DFT results

According to MEAM (force field), Ni<sub>6</sub>Co<sub>2</sub>FeMn [Pm] has a volume per atom of 11 A^3/atom.
At the r2SCAN level, Pt<sub>3</sub>CoFe<sub>2</sub> [Cmmm] shows a length of lattice vector a of 3.830 angstrom, a cell length b of 11.55 angstrom, a cell parameter along the c axis of 7.458 angstrom, a density of 15.22 g cm⁻³, an average nearest-neighbor distance of 2.663 angstrom and a shortest center-to-vertex distance in the Pt coordination polyhedron of 2.653 angstrom.
At the DD-r²SCANH level, RhNaCs<sub>2</sub>I<sub>4</sub>Br<sub>2</sub> [C2/m] shows a calculated minimum direct band gap of 3.481 eV.
According to r2SCAN, BaAgSe<sub>2</sub>O<sub>8</sub> [P-1] has a C<sub>11</sub> of 108 GPa, a C<sub>12</sub> of 37.3 GPa, a C<sub>13</sub> of 39.2 GPa, a C<sub>22</sub> of 72.7 GPa, a C<sub>23</sub> of 32.6 GPa and a C<sub>33</sub> of 55.2 GPa.
At the r²SCAN with HSE06 band edges level, O<sub>As</sub> in RuTaAs [F-43m] shows a (2-/3-) thermodynamic transition level above the valence band edge of 1.12 eV and a (2-/3-) thermodynamic transition level below the conduction band edge of 0.21 eV.
At the r2SCAN level, Sn<sub>4</sub>Al<sub>7</sub>Mg<sub>4</sub>Na<sub>15</sub>O<sub>30</sub> [P1] shows a bulk modulus of 72 GPa.
According to r²SCAN+rVV10, In<sub>4</sub>AsP<sub>3</sub> [P-43m] (at 300 K) has a median free path ℓ of the phonons that carry heat of 800 nm, a median v<sub>g</sub> (heat carriers) of 2.4 km/s and a median τ<sub>ph</sub> (heat carriers) of 380 ps.
According to r2SCAN, LiMg3Hg [Cmcm] has a hyperbolic bandwidth of 0.00 eV, a C* of 2, a L* of 88.4, a colour coordinate a* of -1, a CIELAB b* of -2 and a minimum ħω_p over polarizations of 5.38 eV.
According to HSE06+SOC, SrCu2SiSe4 [I222] has an intrinsic thermopower at 600 K of -45 μV K⁻¹ and an intrinsic thermopower at 900 K of -33 μV K⁻¹.
According to r²SCAN+D3(BJ), Mo3PtS7Te [Pm] has an electronic density of states near the Fermi level (within about 0.4 eV) of 0.139 states/eV per atom.
According to r2SCAN, MoNb<sub>2</sub>Ta [P4/mmm] has a ρλ figure of merit along the worst transport axis of 5.64 ×10⁻¹⁶ Ω m².
According to r²SCAN with HSE06 band edges, Mg incorporated on the Dy sublattice (Mg_Dy) in DyPS4 [No. 142] (8a position with (x, y, z) = (0, 0.25, 0.38)) (remark: 4f levels left out) has a (0/-) thermodynamic transition level above the valence band edge of 0.77 eV and a (0/-) thermodynamic transition level below the conduction band edge of 2.44 eV.
According to r2SCAN, ThHg6 [P4/mmm] has a volume per atom of 26 A^3/atom.
According to r²SCAN+rVV10, Th<sub>4</sub>GeSe<sub>2</sub>S [P2/m] has a volume per atom of 26 A^3/atom.
According to r2SCAN, Ga<sub>3</sub>IrScY<sub>2</sub>Ge<sub>2</sub> [Amm2] has a R at λ = 450 nm of 52 %, a R at λ = 550 nm of 49 %, a R at λ = 633 nm of 53 % and a R at λ = 650 nm of 53 %.
At the r²SCAN+rVV10 level, Al2AsP [P-4m2] shows a bulk modulus of 85 GPa.